[DD-RSH-CAM] HfSiO4 (I41/amd), Mo on Si's site: (2+/+) thermodynamic transition level above the valence band edge = 3.59 eV, (2+/+) thermodynamic transition level below the conduction band edge = 5.33 eV, (+/0) thermodynamic transition level above the valence band edge = 4.35 eV, (+/0) thermodynamic transition level below the conduction band edge = 4.57 eV, (0/-) thermodynamic transition level above the valence band edge = 5.91 eV, (0/-) thermodynamic transition level below the conduction band edge = 3.01 eV
[r²SCAN with HSE06 band edges] AgCd2AlO4 (I-42m), Mg_{Al} defect (remark: further charges may be stable): (0/-) thermodynamic transition level above the valence band edge = 0.95 eV, (0/-) thermodynamic transition level below the conduction band edge = 0.41 eV
[DD-RSH-CAM] ordered Bi2Te1.5S1.5 (R3m), V_{Te} defect, site 3a at 0 0 0.19 (remark: further charges may be stable): (2+/+) thermodynamic transition level above the valence band edge = 0.64 eV, (2+/+) thermodynamic transition level below the conduction band edge = 0.00 eV, (+/0) thermodynamic transition level above the valence band edge = 0.64 eV, (+/0) thermodynamic transition level below the conduction band edge = 0.00 eV
[DD-RSH-CAM] CaSc2S4 (Pnma), Sc on Ca's site: (+/0) thermodynamic transition level above the valence band edge = 2.37 eV, (+/0) thermodynamic transition level below the conduction band edge = 0.30 eV
[r²SCAN+rVV10 with HSE06 band edges] KTbS2 (R-3m), Tb_{i} defect (remark: 4f levels left out): (+/0) thermodynamic transition level above the valence band edge = 2.87 eV, (+/0) thermodynamic transition level below the conduction band edge = 0.33 eV
[r²SCAN with HSE06 band edges] In2GeS4 (Pnma), Mg_{In} defect, site 4c at 0.12 0.25 0.64 (remark: further charges may be stable): (+/-) thermodynamic transition level above the valence band edge = 0.10 eV, (+/-) thermodynamic transition level below the conduction band edge = 1.19 eV
[r2SCAN meta-GGA] zincblende cadmium telluride, P_{Te}-Ag_{Cd} complex: (-/2-) thermodynamic transition level above the valence band edge = 0.65 eV
[r²SCAN with HSE06 band edges] γ-yttrium pyrosilicate (P21/c), F_{O} defect, site 4e at 0.29 0.55 0.14 (remark: further charges may be stable): (+/-) thermodynamic transition level above the valence band edge = 4.86 eV, (+/-) thermodynamic transition level below the conduction band edge = 1.87 eV
[r²SCAN with HSE06 band edges] alpha-quartz silicon dioxide (P3221), Pt_{Si} defect: (-/2-) thermodynamic transition level above the valence band edge = 5.50 eV, (-/2-) thermodynamic transition level below the conduction band edge = 2.28 eV, (2-/3-) thermodynamic transition level above the valence band edge = 7.70 eV, (2-/3-) thermodynamic transition level below the conduction band edge = 0.08 eV
[DD-RSH-CAM] wurtzite GaN (P63mc), Br on N's site (remark: further charges may be stable): (2+/+) thermodynamic transition level above the valence band edge = 3.52 eV, (2+/+) thermodynamic transition level below the conduction band edge = 0.11 eV, (+/0) thermodynamic transition level above the valence band edge = 3.60 eV, (+/0) thermodynamic transition level below the conduction band edge = 0.03 eV
[HSE06 hybrid DFT] NdBi2O4Br (P4/mmm), Mn_{Nd} defect (remark: further charges may be stable; 4f levels left out): (3+/2+) thermodynamic transition level above the valence band edge = 0.05 eV, (3+/2+) thermodynamic transition level below the conduction band edge = 2.08 eV, (2+/0) thermodynamic transition level above the valence band edge = 0.11 eV, (2+/0) thermodynamic transition level below the conduction band edge = 2.03 eV
[HSE06 hybrid DFT] CuAu-ordered In0.5Al0.5As (P-4m2), V_{In} defect: (2-/3-) thermodynamic transition level above the valence band edge = 1.17 eV, (2-/3-) thermodynamic transition level below the conduction band edge = 0.35 eV
[r2SCAN meta-GGA] cubic diamond (carbon), O_{C}-As_{C} complex: (2+/+) thermodynamic transition level above the valence band edge = 0.05 eV
[r²SCAN+rVV10 with HSE06 band edges] CdI2-type zirconium diselenide, Nb_{Zr} defect: (+/0) thermodynamic transition level above the valence band edge = 0.50 eV, (+/0) thermodynamic transition level below the conduction band edge = 0.46 eV, (0/-) thermodynamic transition level above the valence band edge = 0.77 eV, (0/-) thermodynamic transition level below the conduction band edge = 0.19 eV
[HSE06 hybrid DFT] magnesium nitride (Ia-3), C_{N} defect, site 8a at 0 0 0: (3+/+) thermodynamic transition level above the valence band edge = 0.10 eV, (3+/+) thermodynamic transition level below the conduction band edge = 2.65 eV, (+/0) thermodynamic transition level above the valence band edge = 0.83 eV, (+/0) thermodynamic transition level below the conduction band edge = 1.92 eV, (0/-) thermodynamic transition level above the valence band edge = 1.62 eV, (0/-) thermodynamic transition level below the conduction band edge = 1.14 eV
[HSE06 hybrid DFT] SbSiTe3 (R-3), V_{Sb} defect (remark: From another starting structure this defect rearranged the whole cell, so a lower form exists, its energies are upper limits, and its levels may be wrong): (0/-) thermodynamic transition level above the valence band edge = 0.01 eV, (0/-) thermodynamic transition level below the conduction band edge = 0.91 eV, (-/2-) thermodynamic transition level above the valence band edge = 0.05 eV, (-/2-) thermodynamic transition level below the conduction band edge = 0.87 eV, (2-/3-) thermodynamic transition level above the valence band edge = 0.11 eV, (2-/3-) thermodynamic transition level below the conduction band edge = 0.81 eV
[r²SCAN with HSE06 band edges] BaTiO3 (C2221), Ti vacancy, site 8c at 0.02 0.33 0.85 (remark: further charges may be stable): (2+/+) thermodynamic transition level above the valence band edge = 0.55 eV, (2+/+) thermodynamic transition level below the conduction band edge = 3.05 eV, (+/0) thermodynamic transition level above the valence band edge = 0.82 eV, (+/0) thermodynamic transition level below the conduction band edge = 2.78 eV, (0/4-) thermodynamic transition level above the valence band edge = 1.07 eV, (0/4-) thermodynamic transition level below the conduction band edge = 2.53 eV
[r²SCAN with HSE06 band edges] SrY2S4 (Pnma), F on S's site, site 4c at 0.48 0.25 0.28: (+/0) thermodynamic transition level above the valence band edge = 2.73 eV, (+/0) thermodynamic transition level below the conduction band edge = 0.03 eV
[DD-RSH-CAM] RuAsSe (P21), Se vacancy, site 2a at 0.35 0.88 0.88: (0/-) thermodynamic transition level above the valence band edge = 0.80 eV, (0/-) thermodynamic transition level below the conduction band edge = 0.72 eV, (-/2-) thermodynamic transition level above the valence band edge = 1.04 eV, (-/2-) thermodynamic transition level below the conduction band edge = 0.49 eV
[r²SCAN+rVV10 with HSE06 band edges] SrLaSbTe (R3m), V_{La} defect (remark: further charges may be stable): (2+/+) thermodynamic transition level above the valence band edge = 0.17 eV, (2+/+) thermodynamic transition level below the conduction band edge = 0.74 eV, (+/3-) thermodynamic transition level above the valence band edge = 0.59 eV, (+/3-) thermodynamic transition level below the conduction band edge = 0.32 eV
[r²SCAN with HSE06 band edges] Na2PtSe2 (Cmc21), Pt_{Na} defect, site 4a at 0 0.06 0: (+/0) thermodynamic transition level above the valence band edge = 0.60 eV, (+/0) thermodynamic transition level below the conduction band edge = 1.23 eV, (0/-) thermodynamic transition level above the valence band edge = 1.24 eV, (0/-) thermodynamic transition level below the conduction band edge = 0.59 eV
[r²SCAN+rVV10 with HSE06 band edges] CdInSbTe (R3m), Te vacancy (remark: further charges may be stable): (2+/0) thermodynamic transition level above the valence band edge = 0.24 eV, (2+/0) thermodynamic transition level below the conduction band edge = 0.57 eV
[HSE06 hybrid DFT] barium aluminum niobate (Fm-3m), Nb_{Al} defect: (2+/+) thermodynamic transition level above the valence band edge = 3.51 eV, (2+/+) thermodynamic transition level below the conduction band edge = 0.97 eV, (+/0) thermodynamic transition level above the valence band edge = 3.70 eV, (+/0) thermodynamic transition level below the conduction band edge = 0.78 eV, (0/-) thermodynamic transition level above the valence band edge = 3.81 eV, (0/-) thermodynamic transition level below the conduction band edge = 0.68 eV
[HSE06 hybrid DFT] Al5C3N (P63mc), B on C's site, site 2a at 0 0 0.35: (0/-) thermodynamic transition level above the valence band edge = 0.16 eV, (0/-) thermodynamic transition level below the conduction band edge = 1.47 eV